Q: What does r2SCAN give for ZrNb2P (space group Cmcm)?
A: The interband imaginary permittivity ε″ at 0.5 eV is 35, the interband imaginary permittivity ε″ at 0.75 eV is 36, the interband imaginary permittivity ε″ at 1 eV is 33, the interband imaginary permittivity ε″ at 1.25 eV is 31, the interband imaginary permittivity ε″ at 1.5 eV is 29 and the interband imaginary permittivity ε″ at 2 eV is 22.

Task: estimate the r2SCAN result for lanthanum nickel palladium germanide (LaNiPdGe2) (space group I-4m2).
Answer: σ_abs/V for a small spherical nanoparticle in water at λ = 400–700 nm 20 μm²/μm³ and σ_abs/V for a small spherical nanoparticle in water at λ = 700–1350 nm 9.5 μm²/μm³

Task: estimate the r2SCAN result for YScO3 (space group Imma).
Answer: computed smallest valence-to-conduction band separation at the same k-point 4.20 eV

Task: estimate the HSE06 result for Cu4Si2Te5S (space group Cm).
Answer: mean atomic volume 25 Å³ per atom

Task: estimate the HSE06 result for La2C2N4ClF (space group Pm).
Answer: computed band gap 4.5 eV

Task: estimate the r2SCAN result for Nb6Mo5Ge (space group Immm).
Answer: hyperbolic window width 0.00 eV and average interband ε₂ between 800 and 2500 nm 59

Task: estimate the r2SCAN+rVV10 result for a NbSe2 contact to monolayer ZrSe2.
Answer: ideal work of separation (unrelaxed) 0.266 J/m2, vertical distance between the monolayer and the surface 3.354 Å, WF of the contact 5.802 eV and vacuum level with the sheet relative to that without it -0.089 eV

Task: estimate the r2SCAN result for potassium sodium magnesium oxide (KNaMg3O4) (space group Cm).
Answer: net spin moment 0.0 μB per atom

Task: estimate the HSE06 result for francium americium chloride (Fr2AmCl8) (space group C2/m).
Answer: computed band gap 2.1 eV

Task: estimate the r2SCAN result for the (001) surface of RhBi2 (space group P21/c) (6.2 Å film).
Answer: mean distance to the closest neighbouring atom 2.768 Å, distance between the top and bottom atomic planes of the slab 3.946 Å and shortest interatomic distance d_min 2.759 Å

Task: estimate the r2SCAN+U result for pyrochlore Gd2Mn2O7.
Answer: energy above the convex hull 0.0 meV per atom and ρ 7.11 g/cm^3

Task: estimate the r2SCAN result for intermetallic LaNiZn2Al (space group Imm2).
Answer: mean atomic volume 19 Å³ per atom

Task: estimate the r2SCAN result for intermetallic CuAu2Zn6 (space group Immm).
Answer: ρλ along the worst axis 11.0 ×10⁻¹⁶ Ω m²

Task: estimate the r2SCAN result for ScCuHfS4 (space group Imma).
Answer: formation energy from the elements -1.7 eV per atom

Q: What does r2SCAN give for Sr3C3H2 (space group Cmcm)?
A: The formation energy from the elements is -0.4 eV per atom.

Experimentally, HgS (P3121) has a formation enthalpy of -58.2 kJ/mol (298 K, red form).
Q: What does r2SCAN+rVV10 give for α-mercury(II) sulfide?
A: The formation energy from the elements is -0.2 eV per atom.

Task: estimate the r2SCAN result for intermetallic YCo3Al2 (space group P6/mmm).
Answer: electronic DOS at the Fermi energy 0.53 per eV per atom

Q: What does HSE06 give for cesium copper fluoride (Cs3CuF7) (space group P4/mbm)?
A: The computed band gap is 0.5 eV.

Q: What does r2SCAN give for silver rhodium tin sulfide (AgRhSnS4) (space group Imma)?
A: The G-modulus is 34.3 GPa, the E-modulus is 90.9 GPa, the Poisson's ratio is 0.33, the ρ is 5.35 g/cm^3, the bulk modulus under hydrostatic loading is 87.1 GPa and the elastic anisotropy (universal index) is 0.42.

Q: What does r2SCAN give for V-phase Nb4Ni4Si7?
A: The phonon free energy at 50 K is 48 meV per atom, the phonon free energy at 100 K is 46 meV per atom, the phonon free energy at 200 K is 35 meV per atom, the phonon free energy at 298 K is 16 meV per atom, the phonon free energy at 600 K is -85 meV per atom and the phonon free energy at 1000 K is -277 meV per atom.

Task: estimate the LDA result for Mg3Cd3Se2Te4 (space group P3m1) (+1% biaxial strain in the (0001) plane, other dimensions held).
Answer: computed direct band gap 0.802 eV

Q: What does PET-OMat-S (machine-learned potential) give for a neutral Nb vacancy (VNb) in hafnium tantalum niobium carbide (HfTa2Nb2C5) (space group R-3m) (40-atom cell, μi = μi(pure element))?
A: The formation energy is 4.9 eV.

Task: estimate the r2SCAN-L result for Nb4C2SiSn (space group P-6m2) (remark: doubtful: it includes the strain energy of another functional's geometry).
Answer: formation energy from the elements -0.5 eV per atom

Task: estimate the MACE-MPA-0 (machine-learned potential) result for nickel silver tin antimonide (Ni2Ag2SnSb) (space group P4mm) (same cell size and shape as Ag2Au2SnSb).
Answer: lowest zone-center optical phonon frequency (negative if imaginary) -55.33 cm^-1